r2SCAN+rVV10 gives Tl$_{4}$SiS$_{4}$ (space group #9) a max. phonon frequency of 523 cm^-1, a highest long-wavelength LO phonon frequency ω$_{LO}$ of 523 cm^-1, an average phonon frequency of 155 cm^-1, a Debye temperature θ$_{D}$ from the average phonon frequency of 298 K, a maximum phonon gap of 126 cm^-1 and a zero-point vibrational energy of 28.9 meV atom⁻¹.